Formula; Space group; Case; Functional; Result
In2Si0.2Ge1.8O7; C2/m; random alloy; r2SCAN; "mixing energy 0.9 meV/atom; interaction parameter 0.057 eV per shared site; density 5.62 g/cm³; volume above Vegard's law -0.2 %"
Al1.875Y0.125O3; R-3c; random alloy; r2SCAN; "mixing energy 49.6 meV/atom; interaction parameter 2.116 eV per shared site; density 4.13 g/cm³; volume above Vegard's law 0.0 %"
FeAl0.733Si0.267; #123; disordered solid solution; r2SCAN; "mixing energy 1.9 meV/atom; interaction parameter 0.019 eV per shared site; net spin moment 0.00 μB/atom; density 5.97 g/cm³; volume above Vegard's law -3.2 %"
Sr0.875Ca0.125V3O7; #62; disordered solid solution; r²SCAN+U; "mixing energy 1.1 meV/atom; interaction parameter 0.116 eV per shared site; net spin moment 0.00 μB/atom; density 3.84 g/cm³; volume above Vegard's law -0.3 %"